VSe<sub>2</sub> in Cmce, sheet, 1 layer by DFT-LDA => density of states within about 0.2 eV of the Fermi energy 0.447 states/eV per atom, electron spin polarization in an energy window around E<sub>F</sub> -6.68 %, maximum local spin moment 0.902 μB
Sc<sub>5</sub>PSe<sub>4</sub> in I4/m, +1.6% uniaxial strain along [100] by vdW-DF-cx => density of states within about 0.2 eV of the Fermi energy 0.498 states/eV per atom
AuGeAs<sub>2</sub> in C2/m by r2SCAN meta-GGA => density of states within about 0.2 eV of the Fermi energy 0.317 states/eV per atom, ⟨v<sub>F</sub>⟩ 9.251 10⁵ m/s
AgLaCoAl<sub>2</sub> in P4/mmm, on the lattice of MgLaCoAl2 by r2SCAN meta-GGA => density of states within about 0.2 eV of the Fermi energy 0.438 states/eV per atom, electron spin polarization in an energy window around E<sub>F</sub> -3.45 %, maximum local spin moment 0.839 μB
Sr2Au3AlGa4 in P-4m2 by rSCAN => density of states within about 0.2 eV of the Fermi energy 0.398 states/eV per atom
HfNiGa in I4mm by r2SCAN+rVV10 => density of states within about 0.2 eV of the Fermi energy 0.726 states/eV per atom, ⟨v<sub>F</sub>⟩ 3.871 10⁵ m/s, orientationally averaged unscreened plasma frequency 4.817 eV, in-plane Drude plasma frequency 4.905 eV, bare c-axis plasma frequency ω<sub>p</sub>,c 4.637 eV, orientation-averaged ρλ product 9.443 10⁻¹⁶ Ω m²
SrBaCu2As2 in P-3m1 by optB86b-vdW+U => density of states within about 0.2 eV of the Fermi energy 0.154 states/eV per atom
(100)-oriented Y<sub>3</sub>Sn<sub>7</sub> surface in Cmmm, 6.5 Å film by HSE06 hybrid DFT (remark: doubtful: the cells may differ in a second way, such as a distortion that only some of them made, so their differences needn't come from the stated change) => density of states within about 0.2 eV of the Fermi energy 0.513 states/eV per atom